Formula  Symmetry  Functional  Result
Ba<sub>2</sub>FeScO<sub>5</sub>  P2<sub>1</sub>/m, no. 11  r²SCAN+U  vibrational entropy (50 K) 19.8 J/(mol K); vibrational entropy (100 K) 67.5 J/(mol K); vibrational entropy (200 K) 156.6 J/(mol K); vibrational entropy (298 K) 225.9 J/(mol K); vibrational entropy (600 K) 367.2 J/(mol K); vibrational entropy (1000 K) 477.9 J/(mol K)
BaSr<sub>2</sub>CaSe<sub>4</sub>  P2/m, no. 10  r²SCAN+rVV10  vibrational entropy (50 K) 42.4 J/(mol K); vibrational entropy (100 K) 128.0 J/(mol K); vibrational entropy (200 K) 248.0 J/(mol K); vibrational entropy (298 K) 324.0 J/(mol K); vibrational entropy (600 K) 461.6 J/(mol K); vibrational entropy (1000 K) 563.2 J/(mol K)
Bi<sub>2</sub>MgF<sub>12</sub>  P-1, no. 2  r²SCAN+rVV10  isochoric heat capacity (50 K) 75 J/(mol K); isochoric heat capacity (100 K) 165 J/(mol K); isochoric heat capacity (200 K) 264 J/(mol K); isochoric heat capacity (298 K) 310 J/(mol K); isochoric heat capacity (600 K) 356 J/(mol K); isochoric heat capacity (1000 K) 368 J/(mol K)
Cu<sub>5</sub>Si<sub>2</sub>Se<sub>7</sub>  C2, no. 5  r²SCAN  energy above hull 1 meV/atom; cohesive energy 3.69 eV/atom; states at Fermi level 0.46 per eV per atom; unenhanced Sommerfeld coefficient 15.1 mJ/(mol K²); density 5.34 g/cm³
BaAgAs  P6<sub>3</sub>/mmc, no. 194  r²SCAN+rVV10  isochoric heat capacity (50 K) 39.6 J/(mol K); isochoric heat capacity (100 K) 61.5 J/(mol K); isochoric heat capacity (200 K) 71.1 J/(mol K); isochoric heat capacity (298 K) 72.9 J/(mol K); isochoric heat capacity (600 K) 74.4 J/(mol K); isochoric heat capacity (1000 K) 74.7 J/(mol K)
RbLiMoO<sub>4</sub>  Cc, no. 9  r²SCAN  vibrational entropy (50 K) 28.7 J/(mol K); vibrational entropy (100 K) 68.6 J/(mol K); vibrational entropy (200 K) 132.3 J/(mol K); vibrational entropy (298 K) 181.3 J/(mol K); vibrational entropy (600 K) 284.2 J/(mol K); vibrational entropy (1000 K) 368.9 J/(mol K)
RhPt6Cu2  P42/mnm  r²SCAN  energy above hull 44 meV/atom; cohesive energy 5.34 eV/atom; states at Fermi level 1.05 per eV per atom; unenhanced Sommerfeld coefficient 22.41 mJ/(mol K²); density 17.98 g/cm³; formation energy with spin-orbit coupling -0.077 eV/atom
K<sub>3</sub>CeNp<sub>3</sub>S<sub>8</sub>  R-3m, no. 166  r²SCAN+rVV10  energy above hull 25 meV/atom; cohesive energy 5.07 eV/atom; states at Fermi level 0.56 per eV per atom; unenhanced Sommerfeld coefficient 19.8 mJ/(mol K²); density 4.77 g/cm³; formation energy with spin-orbit coupling -1.912 eV/atom